compound & space group & functional & result \\
\hline
Sc2Al3SiGe & P-1, #2 & DFT (PBEsol) & unit cell volume (14 atoms) 238.1 Å³ \\
Ca3SnO4 & P21/m & r2SCAN meta-GGA & unit cell volume (48 atoms) 745.4 Å³ \\
La2Ni3ZnSb4 & P-4m2, #115 & DFT (PBEsol) & cell volume (Z = 1) 203.6 Å³; volume per atom 20.36 Å³ \\
Sr4Se3 & C2/m, #12 & PET-OMAD-S (machine-learned potential) & unit cell volume 469.5 Å³; number of atoms in the cell 14 \\
Hf3AuN & Pm-3m, #221 & PET-OMat-S (machine-learned potential) & volume of the unit cell 85.25 Å³; number of atoms in the cell 5 \\
Li2Co3BiO8 & R-3m, #166 & PBE+U & conventional cell volume (hexagonal axes) 441.4 Å³; number of atoms in the cell 42 \\
Mn2FeAs & Cmcm, #63 & r2SCAN meta-GGA & unit cell volume 227.0 Å³; number of atoms in the cell 16 \\
Hg4As6O11 & C2/c, #15 & r2SCAN+rVV10 & unit-cell volume (Z = 4) 1535 Å³; volume per atom 18.27 Å³ \\